formula & symmetry & method & remark & result \\
\hline
C7H5F2NO & P21/c, #14 & r²SCAN+rVV10 & - & unit cell volume (Z = 4) 626.6 Å³; volume per atom 9.790 Å³ \\
Pb3Zn2S2Te3 & Cm, #8 & PBEsol & - & unit cell volume 591.4 Å³; number of atoms in the cell 20 \\
BaCaPt & P4/nmm, #129 & LDA & - & unit cell volume (6 atoms) 173.8 Å³ \\
ordered Na0.5Li0.5BiO3 & R3, #146 & MACE-MPA-0 (machine-learned potential) & - & unit cell volume (hexagonal axes) 391.7 Å³; number of atoms in the cell 30 \\
SrCaPt2P2 & P-3m1, #164 & r²SCAN+rVV10 & - & unit cell volume 124.2 Å³; number of formula units Z 1 \\
CaMg4Ga & Pmma & r2SCAN & - & unit cell volume 291.1 Å³; number of formula units Z 2 \\
Ta2Mn3Al & Cmmm, #65 & MACE-MPA-0 (machine-learned potential) & - & unit cell volume (Z = 2) 166.2 Å³; volume per atom 13.85 Å³ \\
ordered Hf0.25Zr0.5Ti0.25Se2 & I-42m, #121 & PBEsol & - & unit cell volume (24 atoms) 551.1 Å³ \\
CsZn4BiAs2 & P4/mmm & mBEEF & - & unit cell volume 203.1 Å³; number of formula units Z 1 \\
ScZn3P3 & R3m, #160 & r²SCAN+rVV10 & - & unit cell volume (hexagonal axes) 377.8 Å³; number of formula units Z 3 \\
Zr2CO & Fd-3m & LDA & - & unit cell volume 770.1 Å³; number of formula units Z 16; volume per atom 12.03 Å³ \\
CuBiPCl & P3m1 & PBE+D3(BJ) & - & unit cell volume (4 atoms) 84.36 Å³; volume per atom 21.09 Å³ \\
Ag8BiCd16Ga7S32 & Cm, #8 & r²SCANh & - & unit cell volume (128 atoms) 3045 Å³ \\
hexagonal TiB2 & - & r²SCAN+SOC & - & unit cell volume (Z = 1) 25.53 Å³ \\
TiTaAl & P63/mmc & r2SCAN & - & unit cell volume 99.30 Å³; number of atoms in the cell 6 \\
Hg3BeS4 & Amm2, #38 & PET-OMAD-S (machine-learned potential) & - & unit cell volume (Z = 2) 353.0 Å³ \\
TaWNbAsP2 & Cm, #8 & MACE-MPA-0 (machine-learned potential) & - & unit cell volume (Z = 4) 374.1 Å³; volume per atom 15.59 Å³ \\
Ta3WNi2N & Fd-3m, #227 & r2SCAN & - & unit cell volume (Z = 16) 1499 Å³ \\
MgLa2BiO6 & R-3, #148 & PET-MAD-S 1.6 (machine-learned potential) & - & unit cell volume (hexagonal axes, Z = 3) 422.1 Å³; volume per atom 14.07 Å³ \\
SbSeCl & C2/m & LDA & - & unit cell volume (Z = 4) 307.6 Å³; volume per atom 25.64 Å³ \\
Co5Pt4 & I4/mmm & MEAM (force field) & - & unit cell volume 238.7 Å³; number of atoms in the cell 18 \\
HfZrSnO5 & Pnma, #62 & r²SCAN+rVV10 & - & unit cell volume (32 atoms) 419.8 Å³ \\
CrPd2Au6 & C2/m, #12 & MACE-MPA-0 (machine-learned potential) & not the ground state & unit cell volume (Z = 2) 308.7 Å³ \\
Li8SnO6 & P63cm, #185 & PET-OMat-S (machine-learned potential) & - & unit cell volume (30 atoms) 305.3 Å³ \\
Cu2ZnBr4 & P-42m, #111 & BLYP+U & - & unit cell volume (Z = 1) 201.3 Å³ \\
C54-TiSi2 & - & LDA & - & unit cell volume 326.0 Å³; number of atoms in the cell 24 \\
Ba2SrTi2O7 & I4/mmm, #139 & HSE06 & - & unit cell volume (24 atoms) 330.0 Å³ \\
Ca2PI & R-3m, #166 & r2SCAN & - & unit cell volume (hexagonal axes, 12 atoms) 357.0 Å³; volume per atom 29.75 Å³ \\
WAg2Cu & P4/mmm, #123 & PBEsol & - & unit cell volume 59.76 Å³; number of formula units Z 1 \\
Nb2CoNi3 & Cmmm, #65 & r2SCAN & - & unit cell volume 152.5 Å³; number of formula units Z 2 \\
ordered Sn0.5Ge0.5 & Imm2, #44 & LDA & - & unit cell volume 545.5 Å³; number of atoms in the cell 20 \\
β-BaHfP2O8 & - & r²SCAN+D3(BJ) & - & unit cell volume 178.1 Å³; number of formula units Z 1; volume per atom 14.84 Å³ \\